| compound | space group | method | result |
|---|---|---|---|
| Mn3Li4O7 | P1, #1 | r2SCAN | ρ 4.22 g/cm^3; energy relative to competing phases 31 meV per atom; crystal binding energy relative to isolated atoms 4.75 eV atom⁻¹ |
| MnCoK2F6 | Fm-3m, #225 | r2SCAN | ρ 3.66 g/cm^3; energy relative to competing phases -3 meV per atom; crystal binding energy relative to isolated atoms 4.31 eV atom⁻¹ |
| ZnBa2Si3 | Fmmm, #69 | r2SCAN | ρ 4.55 g/cm^3; crystal binding energy relative to isolated atoms 3.76 eV atom⁻¹; DOS at EF 0.49 per eV per atom |
| RhLiSe2 | R3m, #160 | r2SCAN | ρ 5.61 g/cm^3; crystal binding energy relative to isolated atoms 3.85 eV atom⁻¹ |
| Ag3Mg3EuBa2 | Amm2, #38 | PBE | ρ 5.08 g/cm^3; energy relative to competing phases 1 meV per atom; crystal binding energy relative to isolated atoms 2.22 eV atom⁻¹; DOS at EF 0.88 per eV per atom |
| YCoGe3 | I4mm | r2SCAN | ρ 6.95 g/cm^3; energy relative to competing phases 31 meV per atom; crystal binding energy relative to isolated atoms 4.57 eV atom⁻¹; DOS at EF 0.30 per eV per atom |
| BaNiBeP2 | I-4m2 | PBEsol | ρ 5.13 g/cm^3; DOS at EF 0.55 per eV per atom |
| MnK2S6 | R-3, #148 | r2SCAN | ρ 2.73 g/cm^3; energy relative to competing phases 36 meV per atom; crystal binding energy relative to isolated atoms 3.30 eV atom⁻¹ |